Cu4 Ge1 S8 Si1 Zn2 (C2, #5) / PBEsol / conventional cell volume 572.7 Å³ / number of formula units Z 2 / volume per atom 17.90 Å³